We ran MACE-MPA-0 (machine-learned potential) on tungsten rhenium oxide (WReO6) [P4/mmm] and found that its unit cell volume is 112.0 Å³ and its number of atoms in the cell is 8. When RuNiGeSi [P21] is calculated with PET-OMat-S (machine-learned potential), the unit cell volume (Z = 2) is 104.2 Å³. We ran r2SCAN on Sc5GeTe4 [R-3m] and found that its unit cell volume (hexagonal axes, 30 atoms) is 744.0 Å³ and its volume per atom is 24.80 Å³. When magnesium zinc sulfide (MgZn3S4) [Cm] is calculated with SevenNet-l3i5+D3(BJ) (machine-learned potential), the unit cell volume is 323.4 Å³ and the number of atoms in the cell is 16. When Ta4BC [I422] is calculated with r2SCAN, the unit cell volume (Z = 2) is 158.8 Å³ and the volume per atom is 13.23 Å³. When gold selenide (AuSe2) [P-3m1] is calculated with optB86b-vdW, the unit cell volume is 62.67 Å³, the number of atoms in the cell is 3 and the volume per atom is 20.89 Å³. We ran r2SCAN on copper manganese fluoride (CuMnF5) [C2/c] and found that its unit cell volume (28 atoms) is 353.4 Å³. When Ag5BiSe4 [C2/m] is calculated with r2SCAN, the unit cell volume is 460.4 Å³ and the number of atoms in the cell is 20. We ran r2SCAN+rVV10 on ClF3 [Cmc2_1] (remark: doubtful: it relaxed to a cell whose proportions differ from the given one's by over 8%) and found that its unit cell volume is 219.1 Å³ and its number of formula units Z is 4. When tantalum aluminum nitride (TaAlN2) [P-3m1] is calculated with PBE, the unit cell volume (4 atoms) is 39.11 Å³. We ran r2SCAN on gadolinium telluride (GdTe2) [Immm] and found that its unit cell volume (12 atoms) is 379.6 Å³. When ruthenium palladium platinum oxide (RuPdPtO6) [P312] is calculated with r2SCAN+rVV10, the unit cell volume is 102.4 Å³ and the number of atoms in the cell is 9. When CaPt6B2 [P6/mmm] is calculated with r2SCAN, the unit cell volume (Z = 1) is 146.9 Å³. We ran SG4 on SnPb4SeTe4 [C2/m] and found that its unit cell volume (20 atoms) is 631.4 Å³. When Ge3O5(OH)2 [C2] is calculated with r2SCAN+rVV10, the unit cell volume is 411.4 Å³ and the number of atoms in the cell is 48. When alpha-ThSi2-type LaSi2 is calculated with LDA, the unit cell volume (12 atoms) is 247.0 Å³.